Task: estimate the HISS result for cubic C4 Ta3 V1 (space group Pm-3m).
Answer: unit cell volume (8 atoms) 83.49 Å³ and volume per atom 10.44 Å³

Q: What does r2SCAN+U give for triclinic Ca1 Cu1 O8 P2 Sr1 (space group P-1)?
A: The volume of the conventional unit cell is 325.0 Å³ and the number of atoms in the cell is 26.

Task: estimate the PET-OMAD-S (machine-learned potential) result for tetragonal Cd4 S5 Sn1 (space group I4/mmm).
Answer: unit cell volume 408.2 Å³ and number of atoms in the cell 20

Q: What does DFT (r2SCAN) give for PbAu2O2 (space group C2/c)?
A: The conventional cell volume is 359.4 Å³ and the number of atoms in the cell is 20.

Task: estimate the DFT (r2SCAN) result for tetragonal Fe1 Rh3 Sc4 (space group I4/mmm).
Answer: volume of the conventional unit cell 257.9 Å³ and number of formula units Z 2

Task: estimate the PBE0 result for tetragonal In3 Ru1 (space group P42/mnm).
Answer: unit cell volume 356.6 Å³ and number of atoms in the cell 16

Q: What does PET-OMat-S (machine-learned potential) give for tetragonal Li1 Ni1 P1 (space group P4/nmm)?
A: The unit cell volume is 80.75 Å³ and the number of formula units Z is 2.

Task: estimate the GFN1-xTB (tight binding) result for SnPbSi6C4Ge4 (space group Amm2).
Answer: cell volume 547.3 Å³, number of formula units Z 2 and volume per atom 17.10 Å³